DFT results

crystal & functional & remark & result \\
\hline
tetragonal Cu$_2$CdSiTe$_4$(103) on top of hexagonal WS$_2$(0001) & r2SCAN+rVV10 & - & separation work 0.233 J m-2; shortest nearest-neighbor distance across the interface 2.30 Å; interface dipole potential step ΔV 0.271 eV \\
tetragonal TaRu(101) on top of cubic BaZrO$_3$(100) & r2SCAN+rVV10 & this method failed a lab check: work of separation & separation work 2.44 J m-2 \\
tetragonal BaSrTi$_2$O$_6$(100) [perovskite (110)] on top of tetragonal HgCdTe$_2$(100) [zincblende (110)] & r2SCAN+rVV10 & - & separation work 0.568 J m-2; shortest nearest-neighbor distance across the interface 2.21 Å; interface dipole potential step ΔV -0.693 eV \\
hexagonal WN(10-10) on top of orthorhombic LaAsTe(001) & r2SCAN+rVV10 & this method failed a lab check: work of separation & separation work 1.18 J m-2 \\
tetragonal PbClF(001) on top of orthorhombic Sb$_2$S$_3$(100) & r2SCAN+rVV10 & - & separation work 0.187 J m-2; shortest nearest-neighbor distance across the interface 3.15 Å; interface dipole potential step ΔV 0.0567 eV \\
cubic ScSb(100) on top of cubic ZnSe(110) & r2SCAN+rVV10 & this method failed a lab check: work of separation & separation work 0.31 J m-2 \\
orthorhombic Sr$_2$GeSe$_4$(010) on top of orthorhombic Sr$_3$GeO(100) & r2SCAN+rVV10 & - & separation work 1.29 J m-2; shortest nearest-neighbor distance across the interface 2.50 Å; interface dipole potential step ΔV 0.29 eV \\
Fm-3m Pt(100) on Pnnm PtGe2(101) & r2SCAN+rVV10 & - & separation work 3.68 J m-2; shortest nearest-neighbor distance across the interface 2.37 Å \\
Sb(0001)/NbB(111) interface & r2SCAN+rVV10 & - & ideal work of separation (W$_{sep}$) 1.46 J m-2; wetting angle 0 deg; equilibrium interfacial distance d$_0$ 2.13 Å \\
I4/mmm Rb2HgO2(110) on C2/c LaNbO4(010) & r2SCAN+rVV10 & - & separation work 0.660 J m-2; shortest nearest-neighbor distance across the interface 2.45 Å; interface dipole potential step ΔV -2.30 eV \\
cubic YPd$_3$(100) on top of trigonal AgScSe$_2$(0001) & r2SCAN+rVV10 & this method failed a lab check: work of separation & separation work 1.62 J m-2 \\
Ta$_3$SiTe$_6$ in bilayer form & r2SCAN+rVV10 & this method failed a lab check: work of separation & interfacial work of separation 0.365 J m-2 \\
Au(111)/HfGeO$_4$(112) interface & r2SCAN+rVV10 & this method failed a lab check: a work of adhesion's change between two substrates & ideal work of separation (W$_{sep}$) 1.01 J m-2; adhesion energy W$_{ad}$ (capped at twice the metal's surface energy) 1.01 J m-2; wetting angle 100 deg \\
Cmcm CaAg(010) on Cmcm SrSn(010) & r2SCAN+rVV10 & - & separation work 0.93 J m-2; shortest nearest-neighbor distance across the interface 3.27 Å; contact potential difference Φ(CaAg) − Φ(SrSn) 0.91 eV \\
hexagonal TaB$_2$(10-12) on top of cubic SrTe(100) & r2SCAN+rVV10 & this method failed a lab check: work of separation & separation work 1.34 J m-2 \\
cubic Li(100) on top of tetragonal Ti$_4$O$_5$(100) & r2SCAN+rVV10 & - & separation work 1.89 J m-2; shortest nearest-neighbor distance across the interface 1.88 Å; contact potential difference Φ(Li) − Φ(Ti$_4$O$_5$) -0.238 eV \\
BaNiO3 (10-10) (P63/mmc) on a Sr3V2O8 (0001) (R-3m) substrate & r2SCAN+rVV10 & - & separation work 1.13 J m-2; shortest nearest-neighbor distance across the interface 2.55 Å; interface dipole potential step ΔV -0.17 eV \\
cubic AcH$_2$(110) on top of trigonal HfTe$_2$(0001) & r2SCAN+rVV10 & - & separation work 1.05 J m-2; shortest nearest-neighbor distance across the interface 3.20 Å; contact potential difference Φ(AcH$_2$) − Φ(HfTe$_2$) -3.17 eV \\
TiAl(101) on Ti-ended Ti2AlC(0001) (211 MAX structure) & r2SCAN+rVV10 & - & ideal work of separation (W$_{sep}$) 4.11 J m-2; adhesion energy W$_{ad}$ (capped at twice the metal's surface energy) 4.09 J m-2; wetting angle 0 deg; equilibrium interfacial distance d$_0$ 2.46 Å \\
cubic SrSe(100) on top of tetragonal Ca$_4$As$_2$O(001) & r2SCAN+rVV10 & - & separation work 1.23 J m-2; shortest nearest-neighbor distance across the interface 2.85 Å; interface dipole potential step ΔV -0.0879 eV \\
R-3m Ca2PI(10-11) on I-42d CuGaSe2(110) & r2SCAN+rVV10 & - & separation work 0.491 J m-2; shortest nearest-neighbor distance across the interface 2.33 Å; interface dipole potential step ΔV -0.809 eV \\
P63mc CdS(11-20) on I4/mmm SrO2(001) & r2SCAN+rVV10 & - & separation work 0.378 J m-2; shortest nearest-neighbor distance across the interface 2.78 Å; interface dipole potential step ΔV 0.710 eV \\
rhombohedral Al$_2$O$_3$(0001) on top of orthorhombic SrCaGe(001) & r2SCAN+rVV10 & - & separation work 2.01 J m-2; shortest nearest-neighbor distance across the interface 2.37 Å; interface dipole potential step ΔV -1.04 eV \\
orthorhombic Cu$_2$ZnSiS$_4$(010) on top of hexagonal CaIn$_2$P$_2$(0001) & r2SCAN+rVV10 & - & separation work 0.932 J m-2; shortest nearest-neighbor distance across the interface 2.55 Å; interface dipole potential step ΔV -0.142 eV \\